Simulation summary

According to PET-OMat-S (machine-learned potential), hexagonal C1 Na6 Te1 [P-6m2] has a unit cell volume of 208.0 Å³ and a number of formula units Z of 1. According to PET-OMAD-S+D3(BJ) (machine-learned potential), trigonal Hf1 S1 Se1 [P3m1] has a unit cell volume (Z = 2) of 129.9 Å³ and a volume per atom of 21.64 Å³. According to r²SCAN, rhombohedral F3 O3 Tl3 W1 [R3] (remark: doubtful: it relaxed to a cell whose proportions differ from the given one's by over 8%) has a unit cell volume (hexagonal axes) of 552.9 Å³ and a number of atoms in the cell of 30. At the SOGGA level, orthorhombic C2 Mo1 Si2 Ti3 [Pmm2] shows a unit-cell volume of 104.7 Å³, a number of atoms in the cell of 8 and a volume per atom of 13.09 Å³. At the r²SCAN level, Li3CaYSiN4 [C2/m] shows a unit-cell volume of 444.0 Å³ and a number of formula units Z of 4. According to PBEsol, orthorhombic Ba1 Mg2 N4 Sr1 Zn2 [Amm2] has a volume of the conventional unit cell of 343.0 Å³, a number of formula units Z of 2 and a volume per atom of 17.15 Å³. At the r2SCAN+U+rVV10 level, monoclinic Al2 Cl8 Mo1 O4 W1 [C2/m] shows a conventional cell volume of 597.8 Å³ and a number of atoms in the cell of 32. At the r2SCAN+rVV10 level, Cs3Sn2Br9 [Pnma] shows a unit-cell volume (Z = 4) of 2008 Å³ and a volume per atom of 35.86 Å³. At the PBE level, rhombohedral H1 Ni2 [R-3m] shows a cell volume V (hexagonal axes) of 71.41 Å³ and a number of atoms in the cell of 9. According to PBE+U, Gd2Rh3Ga9 [Cmcm] has a volume of the unit cell (Z = 4) of 958.7 Å³. At the r²SCAN level, fluorite-type gadolinium dihydride shows a volume of the conventional unit cell of 147.7 Å³, a number of formula units Z of 4 and a volume per atom of 12.31 Å³. At the rVV10 level, C5H5NTe3 [P-1] shows a unit cell volume of 423.2 Å³ and a number of atoms in the cell of 28.